| Formula | Symmetry | System | Method | Density-of-states mass of the holes in HSE06 [mₑ] |
|---|---|---|---|---|
| trigonal CdRe<sub>2</sub>O<sub>8</sub> | P-3m1 | carriers: holes | HSE06 with spin-orbit coupling where it matters, at 300 K | 13.47 |
| tetragonal MgAl<sub>2</sub>GeSe<sub>2</sub> | I-4m2 | - | HSE06 with spin-orbit coupling where it matters, at 300 K | 4.90 |
| AgIn5Se4S4 | P-42m | - | HSE06 with spin-orbit coupling where it matters, at 300 K | 3.86 |